First-principles data

ZrMnAu2Se4 (Fmm2) by HSE06 => unit cell volume (Z = 4) 855.4 Å³
PdRu2W (P4/mmm) by SevenNet-0 (machine-learned potential) => unit cell volume 58.89 Å³, number of formula units Z 1
Mo2VGeSi5 (I4mm) by PW91 => unit cell volume 247.3 Å³, number of atoms in the cell 18
Ir3Au (R-3m) by LDA => unit cell volume (hexagonal axes) 174.0 Å³, number of atoms in the cell 12
Fe2TaTe3 (P21/m) by r²SCAN+rVV10 => unit cell volume 286.3 Å³, number of atoms in the cell 12
CaKHS (R3m) by PBEsol => unit cell volume (hexagonal axes) 279.2 Å³, number of formula units Z 3
InB4PSb4 (I-4) by MACE-MPA-0 (machine-learned potential) => unit cell volume 386.0 Å³, number of atoms in the cell 20
W2ZrNbC4 (P-1) by MACE-MPA-0 (machine-learned potential) => unit cell volume 179.7 Å³, number of atoms in the cell 16
ThP2 (I4mm) by r2SCAN => unit cell volume (Z = 8) 540.2 Å³, volume per atom 22.51 Å³
Cu2Na4S3 (I41/a) by r2SCAN => unit cell volume (Z = 16) 3240 Å³
PbNiCu2 (Fm-3m) by optB88-vdW => unit cell volume (Z = 4) 242.5 Å³
Ti2Cu2Ga (P4/mbm) by r2SCAN => unit cell volume 144.6 Å³, number of atoms in the cell 10
Cu2ZrHf (P1) by r2SCAN => unit cell volume 135.8 Å³, number of formula units Z 2, volume per atom 16.97 Å³
corundum-type Ti2O3 (R-3c) by r2SCAN => unit cell volume (hexagonal axes, 30 atoms) 309.3 Å³, volume per atom 10.31 Å³
AlPbCsCl6 (P312) by MACE-MPA-0+D3(BJ) (machine-learned potential) => unit cell volume (9 atoms) 307.9 Å³
Ga4BAs4Sb (R3m) by r2SCAN => unit cell volume (hexagonal axes, 30 atoms) 664.8 Å³
ZnAlGeN3 (Cc) by r2SCAN => unit cell volume (Z = 4) 265.2 Å³
Cd5MnO4(OH)7F2 (P3m1) by r²SCAN+rVV10 => unit cell volume (26 atoms) 345.5 Å³, volume per atom 13.29 Å³
Mo3Ga2 (P4/mbm) by SOGGA11 => unit cell volume 154.9 Å³, number of atoms in the cell 10, volume per atom 15.49 Å³
SnSi7 (I-42m) by PBEsol => unit cell volume 344.2 Å³, number of formula units Z 2
bronze-phase titanium dioxide by PET-MAD-S 1.6 (machine-learned potential) => unit cell volume (Z = 8) 285.0 Å³
Pd7AgAs2 (I4/mmm) by r2SCAN => unit cell volume (20 atoms) 324.2 Å³, volume per atom 16.21 Å³
MoTiC (P3m1) by revPBE => unit cell volume (Z = 1) 38.35 Å³
GaPb2SbO6 (P4/mmm) by PBE => unit cell volume 130.3 Å³, number of atoms in the cell 10